Calculated properties

## Pb5Se2Te3 in C2/m, No. 12
MACE-MPA-0 (machine-learned potential) results
conventional cell volume: 667.9 Å³
number of formula units Z: 2

## Ta2WN3 in Cm
HSE06 results
conventional cell volume: 125.4 Å³
number of atoms in the cell: 12
volume per atom: 10.45 Å³

## Au2SeBr6 in C2/c, No. 15
r2SCAN+rVV10 results
conventional cell volume (Z = 4): 1072 Å³

## CsGeSbI6 in P312
PBEsol results
conventional cell volume: 435.7 Å³
number of formula units Z: 1